Formula  Symmetry  Case  measured  Functional  Remark  Result
CuGdSrTe2S  Cmcm  -  -  r2SCAN+rVV10  -  spacing between the uppermost valence band and the next one of like spin 0.02 eV
C16H12BrN3S  P-1  -  -  r2SCAN+rVV10 shifted to the HSE06 gap  -  calculated optical absorption onset relative to Eg 0.10 eV; photon energy at which the direct absorption coefficient reaches 10 μm⁻¹ 1.83 eV; ideal PCE at 0.5 μm absorber thickness (direct transitions only) 21.6 %
(110) ScLa4Mg3 surface  P4/mmm  thickness t = 11.0 Å  -  r²SCAN  -  calculated energy gap 0.00 eV
Mg2Hf2GeO8  C2  -  -  sX-LDA  -  calculated minimum vertical band gap 5.147 eV
GaCu2Ba2F12  P-1  -  -  r²SCAN  -  DOS-weighted average phonon frequency ωav 256 cm-1; ΘD from the first moment of the phonon DOS 491 K; largest gap in the phonon spectrum 30 cm-1; zero-point energy (ZPE) 47.6 meV per atom; isochoric specific heat capacity (298 K) 0.522 J g⁻¹ K⁻¹
Ba2Cu(PO4)2  C2/m  at 300 K  -  r²SCAN  -  median heat-carrier MFP 21 nm; median group velocity of heat-carrying phonons 2.4 km/s; median relaxation time of heat-carrying phonons 7.8 ps
ZnZrSb2  P4/mmm  -  -  r²SCAN  -  average Bader volume of Zr 16.0 Å^3; average Bader volume of Zn 16.9 Å^3; average Bader volume of Sb 27.3 Å^3
CaPdNpO6  P-31c  -  -  r²SCAN  -  electron effective mass m* 5.50 m_0
NpKF6  R-3m  -  -  r2SCAN+U  -  magnetic moment at the Np site 1.78 Bohr magnetons
ZnSeO3·H2O  P21/c  hole-type charge carriers  -  r2SCAN with spin–orbit coupling  -  thermopower S with 1e+18 carriers/cm³ at 900 K 826 uV/K; thermopower S with 1e+19 carriers/cm³ at 900 K 628 uV/K; thermopower S with 1e+20 carriers/cm³ at 900 K 429 uV/K; thermopower S with 1e+21 carriers/cm³ at 900 K 232 uV/K
α-manganese arsenide  P63/mmc  -  band gap = 0 eV (metallic, no gap)  HSE  -  calculated energy gap 0.00 eV
Sr3H5At  Cmcm  -  -  r²SCAN  -  calculated minimum direct band gap 3.32 eV; bandgap calculated with spin–orbit coupling (SOC) 2.85 eV; calculated minimum vertical band gap in the presence of SOC 3.31 eV
tetragonal strontium stannate  I4/mcm  substitutional La on the Sr site  -  HSE  -  (+/0) thermodynamic transition level above the valence band edge 3.47 eV; (+/0) thermodynamic transition level below the conduction band edge 0.01 eV
chalcopyrite cadmium germanium phosphide  -  antisite Ge on the Cd sublattice  -  r2SCAN with HSE06 band edges  -  PL FWHM (300 K, electron capture, initial charge +2) 0.27 eV
Pd3Y2Ge5  Ibam  -  -  r²SCAN  -  Y-site Vzz -2.81 ×10²¹ V/m²; asymmetry parameter of the electric field gradient at Y 0.12
TiNi2Cu  Pmmn  -  -  r²SCAN  -  plasma energy ħω_p 4.2 eV; ⟨v_F²⟩^(1/2) 0.41 ×10⁶ m/s; N_↑(EF) + N_↓(EF) 0.49 per eV per atom; electron-phonon coupling strength 0.23; transport electron-phonon coupling constant 0.22; phonon energy ħω where cumulative λtr(ω) reaches λtr/2 22 meV
AlIn5P4As2  P3m1  -  -  r2SCAN50  -  calculated energy gap 3.68 eV
Sn2AlNi9  P4/mmm  -  -  r²SCAN  -  first-neighbor distance r(Ni–Al) 2.48 Å; shortest Ni–Ni bond length 2.48 Å; first-neighbor distance r(Ni–Sn) 2.58 Å
BiCa2F  P21/c  -  -  r²SCAN  -  G 24 GPa; E 60 GPa
NiPbK2O4  C2  -  -  r2SCAN+U  -  formation energy from the elements -1.32 eV/atom
WLiN2  P63/mmc  start: r²SCAN  -  G₀W₀@r2SCAN  -  hot-electron lifetime at 2 eV (G0W0) 1.2 fs; inelastic mean free path (IMFP) of 2 eV electrons from G₀W₀ 0.6 nm; G0W0 quasiparticle lifetime of holes 2 eV below the Fermi level 2.8 fs; hot-hole inelastic mean free path λh at 2 eV from one-shot GW 1.1 nm; inelastic mean free path (IMFP) of 5 eV electrons from G₀W₀ 0.5 nm
V2PdS6  C2/m  -  -  r2SCAN+rVV10  -  second-order elastic constant C11 48.6 GPa; second-order elastic constant C12 11.5 GPa; second-order elastic constant C13 21.9 GPa; second-order elastic constant C22 182 GPa; second-order elastic constant C23 33.5 GPa; second-order elastic constant C33 175 GPa
a-O66.67Zr33.33  -  substitutional Cd on the Zr site  -  HSE  this method failed its lab check; a learned potential made the glass  site-to-site spread (1σ) of the (-1/-2) transition level above the valence band maximum 0.27 eV
CoNiMgF6  P-31c  -  -  r2SCAN+U  -  mh* (ab plane) 22 m_0; effective hole mass along the crystallographic c axis 34 m_0